Calculated properties

- alpha-B (R-3m): DFT (LDA) calculated energy gap 1.51 eV [expt.: B (phase not stated): band gap = 1.55 eV (298 K)]